{"formula": "A15 V3Si", "sg": "Pm-3n", "xc": "PBEsol", "spin magnetic moment of V [Bohr magnetons]": 0.00}
{"formula": "C15 ZrV2", "sg": "Fd-3m", "xc": "HSE06+D3", "spin magnetic moment of V [Bohr magnetons]": 1.66}